Calculated properties

Task: estimate the SevenNet-l3i5 (machine-learned potential) result for TiPdGe (P-62m) (+2.4% [0001] uniaxial strain, lateral dimensions fixed).
Answer: energy relative to the unstrained cell 5.029 meV/atom and uniaxial stress, positive in tension 4.135 GPa

Task: estimate the rVV10 result for Ge$_2$S$_3$ (R-3) (+1% axial strain in the [0001] direction).
Answer: energy relative to the unstrained cell 0.139 meV/atom and uniaxial stress, positive in tension 0.210 GPa

Q: What does PET-OMAD-S (machine-learned potential) give for TiNbMoAl2 (P-1) (+1% uniaxial strain along [001])?
A: The energy relative to the unstrained cell is 0.671 meV/atom and the uniaxial stress, positive in tension is 1.368 GPa.

Task: estimate the WC result for zinc-blende AlP (F-43m) (-3% biaxial strain in the (111) plane).
Answer: energy relative to the unstrained cell 22.50 meV/atom and mean in-plane stress, positive in tension -6.023 GPa